Pd3Se2 (space group R3), S substituting for Se, 1 in 14 | r2SCAN meta-GGA | average DOS within approximately ±0.4 eV of the Fermi level: 0.380 states/eV per atom
cubic Ir7Ga (space group Fm-3m) | r²SCAN+SOC | average DOS within approximately ±0.4 eV of the Fermi level: 0.802 states/eV per atom
orthorhombic Mo3GaB3 (space group Imm2) | DFT (PBEsol) | average DOS within approximately ±0.4 eV of the Fermi level: 0.380 states/eV per atom
V2MoO8 (space group C2/m), at 8 GPa | DFT (PBEsol) | average DOS within approximately ±0.4 eV of the Fermi level: 0.148 states/eV per atom
tetragonal Sr4Fe3IrSi4 (space group P-4m2), neutral Fe vacancy (V_Fe) (site 3 of 3), supercell of 24 atoms | SOGGA | average DOS within approximately ±0.4 eV of the Fermi level: 0.822 states/eV per atom
orthorhombic Nb12InSb3 (space group Pmmm) | DFT (PBEsol) | average DOS within approximately ±0.4 eV of the Fermi level: 0.975 states/eV per atom
hexagonal Zr5Sb3As (space group P63/mcm) | DFT (PBEsol) | average DOS within approximately ±0.4 eV of the Fermi level: 0.550 states/eV per atom
orthorhombic ordered W0.5Mo0.5Rh (space group Pmm2), neutral Mo vacancy (V_Mo), supercell of 32 atoms | DFT (PBEsol) | average DOS within approximately ±0.4 eV of the Fermi level: 0.832 states/eV per atom
tetragonal Y2NiZn7 (space group P-4m2), neutral Zn vacancy (V_Zn) (site 5 of 5), supercell of 30 atoms | HSE06 hybrid DFT | average DOS within approximately ±0.4 eV of the Fermi level: 0.474 states/eV per atom
TaNbC2 (space group P31m), neutral Nb interstitial, 36-atom cell | r²SCAN+SOC | average DOS within approximately ±0.4 eV of the Fermi level: 0.454 states/eV per atom
triclinic C10H6Br2AuI4N2 (space group P-1) | MS-PBEl (remark: doubtful: the average over energy may be far from the value at the Fermi level itself, and can even change the other way) | average DOS within approximately ±0.4 eV of the Fermi level: 0.113 states/eV per atom
tetragonal TiIrCo2 (space group P4/mmm) | DFT-LDA | average DOS within approximately ±0.4 eV of the Fermi level: 1.232 states/eV per atom
monoclinic MoAu4 (space group C2/m), under biaxial strain of +1% in the (010) plane | rMS-RPBEl | average DOS within approximately ±0.4 eV of the Fermi level: 0.667 states/eV per atom | highest spin magnetic moment among all atomic sites: 1.766 μB
tetragonal Ti4CrWGa4 (space group P4/m) | BLYP | average DOS within approximately ±0.4 eV of the Fermi level: 0.669 states/eV per atom | spin polarization ratio near the Fermi energy: -18.13 % | highest spin magnetic moment among all atomic sites: 2.580 μB
orthorhombic SnSO (space group P21212) | r²SCAN+rVV10 | average DOS within approximately ±0.4 eV of the Fermi level: 0.064 states/eV per atom
monoclinic ordered PtSe1.5Te0.5 (space group C2/m), Sb substituting for Pt (Sb_Pt) (next to 5 Se and 1 Te), on 1 of 12 sublattice sites | r²SCAN+rVV10 | average DOS within approximately ±0.4 eV of the Fermi level: 0.269 states/eV per atom
In3Ga3N3PAs2 (space group P1), at 3 GPa | r2SCAN meta-GGA | average DOS within approximately ±0.4 eV of the Fermi level: 0.137 states/eV per atom
rock-salt TaC (space group Fm-3m) | r²SCAN+rVV10 | average DOS within approximately ±0.4 eV of the Fermi level: 0.299 states/eV per atom
Co2Si (space group Pnma) | HSE06 hybrid DFT (remark: doubtful: the cells may be in different spin or electronic states, so their differences needn't come from the stated change) | average DOS within approximately ±0.4 eV of the Fermi level: 0.300 states/eV per atom | spin polarization ratio near the Fermi energy: -25.42 % | highest spin magnetic moment among all atomic sites: 1.372 μB
Sr2AgCu3P4 (space group P-4m2), neutral Cu vacancy (4-fold site), 30-atom cell | r2SCAN meta-GGA | average DOS within approximately ±0.4 eV of the Fermi level: 0.378 states/eV per atom
tetragonal ordered Sn0.5Ge0.5SiC (space group I-4m2), superlattice with 1/1 periodicity | DFT-LDA | average DOS within approximately ±0.4 eV of the Fermi level: 0.292 states/eV per atom
rhombohedral Co5Pd2Ni (space group R3m), Cu substituting for Co (Cu_Co) (site 4 of 5), 20% Cu substitution | DFT (PBEsol) (remark: doubtful) | average DOS within approximately ±0.4 eV of the Fermi level: 1.121 states/eV per atom | spin polarization ratio near the Fermi energy: -64.62 % | total spin moment ms of the cell: 7.961 μB
monoclinic V4Pd4AgAu3 (space group C2), under biaxial strain of -0.5% in the (001) plane | DFT (PBEsol) (remark: doubtful) | average DOS within approximately ±0.4 eV of the Fermi level: 0.791 states/eV per atom | highest spin magnetic moment among all atomic sites: 0.631 μB | ΔE vs. the undeformed cell: 0.610 meV/atom | average in-plane stress (σxx + σyy)/2 (tensile > 0): -1.247 GPa
cubic Li (space group Im-3m) | r2SCAN meta-GGA | average DOS within approximately ±0.4 eV of the Fermi level: 0.435 states/eV per atom